Simulation summary

[r2SCAN] tetragonal ScRuAl (I4mm, No. 107): magnitude of CQ(Ru) = 41.4 MHz, highest NQR transition frequency for Ru = 12.4 MHz, Vzz(Al) = -0.38 ×10²¹ V/m², Al-site field-gradient asymmetry parameter = 0.00, magnitude of CQ(Al) = 1.35 MHz, highest NQR transition frequency for Al = 0.404 MHz
[r2SCAN] tetragonal SrHfN₂ (I4̄2d, No. 122): magnitude of CQ(Hf) = 1525 MHz, highest NQR transition frequency for Hf = 327 MHz, Vzz(N) = 2.30 ×10²¹ V/m², N-site field-gradient asymmetry parameter = 0.83, magnitude of CQ(N) = 1.14 MHz, highest NQR transition frequency for N = 1.09 MHz
[r²SCAN+U] orthorhombic RbLiNpO₃ (Cmcm, No. 63): magnitude of CQ(Li) = 0.138 MHz, highest NQR transition frequency for Li = 0.076 MHz
[r2SCAN] Sc2Ni2Pd (P4/mbm): magnitude of CQ(Ni) = 23.1 MHz, highest NQR transition frequency for Ni = 11.7 MHz, Vzz(Pd) = 7.33 ×10²¹ V/m², Pd-site field-gradient asymmetry parameter = 0.00, magnitude of CQ(Pd) = 117 MHz, highest NQR transition frequency for Pd = 35.1 MHz
[r2SCAN] chalcopyrite BeGeP₂: magnitude of CQ(Ge) = 1.37 MHz, highest NQR transition frequency for Ge = 0.229 MHz, Vzz(P) = -8.67 ×10²¹ V/m², P-site field-gradient asymmetry parameter = 0.69
[r2SCAN] hexagonal Mo₂Ni₃Ge (P6₃/mmc, No. 194): magnitude of CQ(Ni) = 5.52 MHz, highest NQR transition frequency for Ni = 2.76 MHz, Vzz(Ge) = -3.94 ×10²¹ V/m², Ge-site field-gradient asymmetry parameter = 0.00, magnitude of CQ(Ge) = 18.7 MHz, highest NQR transition frequency for Ge = 3.12 MHz
[r2SCAN] tetragonal SrLa₂Ta₂N₆ (I4/mmm, No. 139): magnitude of CQ(La) = 73.7 MHz, highest NQR transition frequency for La = 15.8 MHz, Vzz(Ta) = 53.2 ×10²¹ V/m², Ta-site field-gradient asymmetry parameter = 0.00, magnitude of CQ(Ta) = 4075 MHz, highest NQR transition frequency for Ta = 873 MHz
[r²SCAN+U] trigonal RbInUCl₆ (P3̄1c, No. 163): magnitude of CQ(In) = 35.7 MHz, highest NQR transition frequency for In = 5.96 MHz, Vzz(Cl) = 3.58 ×10²¹ V/m², Cl-site field-gradient asymmetry parameter = 0.88, magnitude of CQ(Cl) = 7.08 MHz, highest NQR transition frequency for Cl = 3.97 MHz
[r2SCAN] monoclinic La₂Ir₂Cu (C2/c, No. 15): magnitude of CQ(Cu) = 25.8 MHz, highest NQR transition frequency for Cu = 13.1 MHz
[r2SCAN] Mg5Zn2In (I4/mcm): magnitude of CQ(In) = 145 MHz, highest NQR transition frequency for In = 24.1 MHz
[r²SCAN+U+rVV10] LiIn2CrBr6 (P21/c): magnitude of CQ(In) = 34.9 MHz, highest NQR transition frequency for In = 5.62 MHz, Vzz(Cr) = -0.165 ×10²¹ V/m², Cr-site field-gradient asymmetry parameter = 0.95, magnitude of CQ(Cr) = 0.597 MHz, highest NQR transition frequency for Cr = 0.340 MHz
[r2SCAN] LaPd2Cu3 (Cmmm): magnitude of CQ(Pd) = 188 MHz, highest NQR transition frequency for Pd = 52.2 MHz